Computed values

1. Sr₂As₂O₂TeSe₂ (C2/m): HSE (remark: doubtful: it includes the strain energy of another functional's geometry) energy of mixing from Sr2As2O2Te3 and Sr2As2O2Se3 in the C2/m structure 10.48 meV/atom